Formula; Theory; Remark; Result
largely disordered Zr3Au on amorphous HfO2 with 7 O/nm² between them; r2SCAN meta-GGA; a learned potential made the glass; work function Φ of the detached electrode 3.914 eV
crystalline HfTiN2 gate electrode on HfSiO4, with 4.5 O/nm² at the interface; r2SCAN meta-GGA; a learned potential made the glass; work function Φ of the detached electrode 5.338 eV
PtY gate electrode on HfO2; r2SCAN meta-GGA; a learned potential made the glass; "work function Φ of the detached electrode 2.97 eV; unrelaxed Wad 2.71 J m-2"